C$_{12}$H$_{16}$N$_2$O$_4$ in P$\bar{1}$, No. 2 by r2SCAN+rVV10 → energy above hull 272 meV/atom, cohesive energy 4.65 eV/atom, density 1.45 g/cm³
DyCuGe in P6$_3$mc, No. 186 by PBEsol → longitudinal speed of sound 4.52 km/s, transverse speed of sound 2.65 km/s, Debye temperature 330 K
a-Al$_2$O$_3$ with a Zn$_3$Mo metal gate by r2SCAN with HSE06 band edges (remark: a learned potential made the glass; doubtful) → hole barrier 4.475 eV
Sr$_2$RhIrO$_8$ in P$\bar{1}$, No. 2 by r2SCAN → sizes of spin moments (with spin-orbit coupling, Rh) 0.81 μB
K$_2$PdS$_2$ in Immm, No. 71, p-type transport by r2SCAN + spin-orbit coupling (remark: The undoped crystal's own electrons and holes change the coefficient by 10 μV/K or more up to 10¹⁸ per cm³ at 900 K, and the second set's often at heavier doping and lower temperature too. Those values hang on the gap, and on giving electrons and holes the same relaxation time. r2SCAN usually makes a gap too narrow. HSE06 gives these bands a gap of 2.24 eV) → Seebeck coefficient at 600 K (doping 1e+18 per cm³) 794 μV/K, Seebeck coefficient at 600 K (doping 1e+19 per cm³) 596 μV/K, Seebeck coefficient at 600 K (doping 1e+20 per cm³) 397 μV/K, Seebeck coefficient at 600 K (doping 1e+21 per cm³) 199 μV/K
YSc$_2$AlS$_6$ in R3, No. 146 by r2SCAN → rms displacement at 298 K (S, c) 0.095 Å, rms displacement at 298 K (S, perpendicular to c) 0.089 Å
CoPt in Pmma, No. 51 by HSEsol (remark: doubtful: the run may have ended in a false, metastable or unconverged electronic or spin state) → lowest optical phonon at the zone centre (negative if imaginary) -157.3 cm⁻¹
Y$_4$BiSb$_2$As in P2/m, No. 10 by r2SCAN+rVV10 → resistivity times mean free path along worst axis 96.0 ×10⁻¹⁶ Ω m²
ScNi$_9$In$_2$ in R$\bar{3}$m, No. 166 by r2SCAN → mean Bader charge (Sc) 1.67 e, mean Bader charge (Ni) -0.31 e, mean Bader charge (In) 0.55 e
δ-Pd2Al3 in P-3m1 by EAM (force field) → volume 17.7 Å³ per atom
Sr$_3$Nb$_2$O$_8$(11$\bar{2}$3) surface in R$\bar{3}$m, No. 166 by r2SCAN+rVV10 → surface energy 0.86 J/m²
Ga2Si2O7 in P21/c by r2SCAN → formation energy -2.56 eV per atom
Fe$_5$O(PO$_4$)$_3$ in P$\bar{1}$, No. 2 by r2SCAN+U → nearest neighbours (P–O) 1.49 Å, nearest neighbours (Fe–O) 1.87 Å
MgAl$_2$O$_4$ (100)/PbS (100) by r2SCAN+rVV10 → shortest distance across 2.18 Å
Cu2NiGeO4 in P2/m, at 300 K by r2SCAN+U → lattice thermal conductivity (a) 19 W/(m K), lattice thermal conductivity (b) 20 W/(m K), lattice thermal conductivity (c) 41 W/(m K)
TaNb3N4O4 in Cm by MACE-MPA-0 (machine-learned potential) → lowest optical phonon at the zone centre (negative if imaginary) 48.93 cm⁻¹